DFT results

## LuPb2SbO6 (space group P4/mmm, tetragonal)
r²SCAN results
unit cell volume: 142.9 Å³
number of atoms in the cell: 10

## Cs2PoF6 (space group P-3m1, trigonal)
r²SCAN results
volume of the conventional unit cell (9 atoms): 186.0 Å³

## GeSi7C8 (space group P3m1)
GGA-PBE results
volume of the unit cell (16 atoms): 171.3 Å³

## MoSSe (space group P3m1, trigonal)
PBE+D3(BJ) results
cell volume (12 atoms): 221.7 Å³
volume per atom: 18.48 Å³

## Mg3Y3RhCuZn (space group P-62c)
PET-OMat-S (machine-learned potential) results
volume of the unit cell (18 atoms): 388.5 Å³

## AgCl (space group Pm-3m)
r2SCAN+rVV10 results
cell volume V: 38.16 Å³
number of formula units Z: 1

## Ba3SiO5 (space group I4/mcm)
SevenNet-0+D3(BJ) (machine-learned potential) results
conventional cell volume (Z = 4): 608.0 Å³

## HfNi2B2 (space group I4/mmm, tetragonal)
r2SCAN+rVV10 results
unit-cell volume: 100.3 Å³
number of atoms in the cell: 10
volume per atom: 10.03 Å³

## KZnSb (space group P63/mmc, hexagonal)
r²SCAN results
unit cell volume (Z = 2): 187.0 Å³

## Rh3PtB4 (space group C222, orthorhombic)
PET-OMat-S (machine-learned potential) results
unit-cell volume (Z = 2): 211.4 Å³
volume per atom: 13.21 Å³

## Mn2ZrSnO6 (space group R3, rhombohedral)
MACE-MPA-0 (machine-learned potential) results
cell volume V (hexagonal axes): 383.3 Å³
number of formula units Z: 3

## Nb6CN5 (space group P-31m, trigonal)
GGA-PBEsol results
conventional cell volume (12 atoms): 126.1 Å³